DFT results

## BiAlRhO$_{6}$ [P$\bar{3}$1c]
r2SCAN results
resistivity times mean free path along worst axis: 60.7 ×10⁻¹⁶ Ω m²
spin polarisation of current: -79 %

## K3AlBi2 [Ibam]
r2SCAN + spin-orbit coupling results
valence spin splitting: 0.00 meV
valence spin splitting coefficient α: 0.00 eV Å
conduction spin splitting: 0.00 meV
conduction spin splitting coefficient α: 0.00 eV Å

## LaYGa$_{2}$O$_{6}$ [Pmc2$_{1}$]
r2SCAN results
mean longitudinal polar phonon: 70 meV

## CaCoSb$_{2}$ [P4/nmm], pressure: 6 GPa
LDA results
volume: 19.8 Å³ per atom

## CuVO$_{3}$ [Cm]
PBEsol results
remark: without LO-TO splitting
highest zone-center phonon: 954 cm⁻¹

## SrCd$_{2}$Sb$_{2}$ [P$\bar{3}$m1]
r2SCAN+rVV10 results
isochoric specific heat at 298 K: 0.220 J/(g K)

## CaRuCu [Imma]
r2SCAN results
nearest neighbours (Ru–Ru): 2.47 Å
nearest neighbours (Ru–Cu): 2.66 Å
nearest neighbours (Ca–Cu): 2.96 Å

## BT4 [Pmmn], native titanium interstitial (Ti$_\text{i}$), optimal growth conditions for forming the defect
r2SCAN with HSE06 band edges results
remark: further charges may be stable
formation energy with Fermi level at valence band top (charge +4): -12.22 eV
formation energy with Fermi level at valence band top (charge +3): -9.01 eV
formation energy with Fermi level at valence band top (charge +2): -5.54 eV
formation energy with Fermi level at valence band top (charge +1): -1.77 eV
formation energy with Fermi level at valence band top (charge 0): 2.05 eV

## Fr$_{2}$KYAt$_{6}$ [Fm$\bar{3}$m]
r2SCAN+rVV10 shifted to the HSE06 gap results
onset of direct absorption at 10 per μm: 3.93 eV
direct absorption at 589 nm: 0.00 per μm
efficiency of an ideal solar cell 0.5 μm thick by direct absorption: 0.4 %

## Sr2Zn3In5 [Ibam]
r2SCAN results
volume: 24.8 Å³ per atom

## SrYAgS3 [Cmcm]
HSE06 results
computed smallest direct gap: 2.892 eV

## MgNiPdGa [F-43m]
r2SCAN results
electrons per atom (filled shells, Ni 3d): 9.0
band centre from the Fermi level (filled shells, Ni 3d): -1.69 eV
electrons per atom (filled shells, Pd 4d): 9.4
band centre from the Fermi level (filled shells, Pd 4d): -3.79 eV
electrons per atom (filled shells, Ga 4s): 1.3
band centre from the Fermi level (filled shells, Ga 4s): -7.30 eV

## manganic oxide [P$\bar{1}$]
HSE06 results
computed band gap: 2.51 eV
experiment: band gap 0.45 eV (ζ, perovskite, direct)

## Pm$\bar{3}$m BaZrO$_{3}$(100)/I4/mmm WSi$_{2}$(101) interface
r2SCAN+rVV10 results
remark: it rests on a soft mode; an idealized interface; this method failed its lab check
inverse interface capacitance with relaxed ions: 0.8 m²/F
added equivalent oxide thickness with relaxed ions: 0.3 Å

## Na$_{4}$Sc$_{3}$AlTe$_{8}$ [R$\bar{3}$m]
r2SCAN+rVV10 results
electrons per atom (filled shells, Sc 3d): 1.6
electrons per atom (filled shells, Al 3p): 1.8
electrons per atom (filled shells, Te 5s): 1.8
band centre from the valence band top (filled shells, Te 5s): -10.70 eV
electrons per atom (filled shells, Te 5p): 4.8
band centre from the valence band top (filled shells, Te 5p): -2.22 eV

## HfNi2P2 [I4/mmm]
HSEsol results
lowest optical phonon at the zone centre (negative if imaginary): 133.5 cm⁻¹

## antiperovskite Sc$_{3}$AlC, mobile holes (h⁺)
r2SCAN + spin-orbit coupling results
remark: The undoped crystal's own electrons and holes change the coefficient by 10 μV/K or more up to 10²⁰ per cm³ at 300 K, up to 10²¹ at 600 K and up to 10²¹ at 900 K, and the second set's often at heavier doping and lower temperature too. Those values, of which some even have their sign reversed, hang on the overlap, and on giving electrons and holes the same relaxation time. r2SCAN can close a real gap. HSE06 gives these bands no gap
Seebeck coefficient at 600 K (doping 1e+18 per cm³): -31 μV/K
Seebeck coefficient at 600 K (doping 1e+19 per cm³): -30 μV/K
Seebeck coefficient at 600 K (doping 1e+20 per cm³): -17 μV/K
Seebeck coefficient at 600 K (doping 1e+21 per cm³): 78 μV/K

## Na2NiPd2O6 [C2/m]
r2SCAN+U results
volume: 11.6 Å³ per atom

## alpha-LiNbWO$_{6}$ (110) surface, outermost layer O, subsurface 2 O
r2SCAN results
surface energy: 0.81 J/m²

## CaRhF$_{6}$ [P312]
r2SCAN results
mean Bader charge (Ca): 1.72 e
mean Bader charge (Rh): 2.06 e
mean Bader charge (F): -0.63 e

## Bi$_{2}$Ge$_{2}$O$_{7}$ [C2/m], mobile holes (h⁺)
HSE06 + spin-orbit coupling results
highest power factor over relaxation time (300 K): 8.2 ×10¹⁰ W/(m K² s)
highest power factor over relaxation time (600 K): 21 ×10¹⁰ W/(m K² s)
highest power factor over relaxation time (900 K): 33 ×10¹⁰ W/(m K² s)

## YIrO$_{5}$ [C2/c]
r2SCAN results
permittivity at 633 nm (ε1): 6.3
permittivity at 633 nm (ε2): 10

## SrNiRhGa2 [I-4m2]
r2SCAN results
permittivity at 633 nm (ε1): -6.9
permittivity at 633 nm (ε2): 17

## YBiO4 [P2/c]
r2SCAN results
lattice thermal conductivity in its best direction at 300 K by the Boltzmann equation in r2SCAN: 4.36 W/(m K)

## La$_{2}$Pd$_{2}$Cu [C2/m]
r2SCAN results
states at the Fermi level per eV per atom of its element (La 5d): 0.90
states at the Fermi level per eV per atom of its element (La 4f): 0.075
states at the Fermi level per eV per atom of its element (Pd 4d): 0.14
states at the Fermi level per eV per atom of its element (Cu 3d): 0.080

## tetraarsenic pentasulfide [P2$_{1}$/m]
r2SCAN+rVV10 results
hole mass (along b): 0.94 m_e
hole mass (at 11° from the normal to the ab plane): 1.3 m_e
hole mass (at 11° from a): 5.2 m_e

## Ca$_{2}$RhZn$_{3}$ [P6$_{3}$/mmc]
r2SCAN results
elastic constant (C11): 96.3 GPa
elastic constant (C12): 43.9 GPa
elastic constant (C13): 55.6 GPa
elastic constant (C33): 133 GPa
elastic constant (C44): 38.1 GPa

## Pb2HfNbO6 [I4mm]
HSE12s+SOC results
remark: doubtful: it includes the strain energy of another functional's geometry
energy relative to the P4/mmm structure: -8.70 meV/atom

## HgZn3Te4 [Pmn21], interstitial Zn, in the growth that favours it most
r2SCAN+rVV10 with HSE06 band edges results
remark: further charges may be stable
formation energy with Fermi level in mid gap: 2.43 eV

## SrAuBi [P4/nmm]
HSE06 results
remark: doubtful: it includes the strain energy of another functional's geometry
formation energy: -0.69 eV per atom

## GeGa$_{4}$STe$_{6}$ [P$\bar{3}$m1]
rev-vdW-DF2 results
density of states within about 0.4 eV of the Fermi level: 0.461 states/eV per atom

## Y$_{3}$Mg$_{3}$Pd$_{2}$Pt [P$\bar{6}$2m]
r2SCAN results
formation energy: -0.79 eV per atom